First-principles data

* Pb6MoO6(BO3)2 (Cmcm): r²SCAN+rVV10 maximum phonon frequency 1313 cm⁻¹, highest zone-centre LO frequency 1313 cm⁻¹, phonon band centre 354 cm⁻¹, θD (from mean phonon frequency) 678 K, maximum phonon gap 259 cm⁻¹, zero-point vibrational energy (ZPVE) 65.8 meV/atom
* LiUO2(PO4)·4H2O (P4/n): r²SCAN+rVV10 maximum phonon frequency 3549 cm⁻¹, highest zone-centre LO frequency 3547 cm⁻¹, phonon band centre 908 cm⁻¹, θD (from mean phonon frequency) 1741 K, maximum phonon gap 1627 cm⁻¹, zero-point vibrational energy (ZPVE) 168.8 meV/atom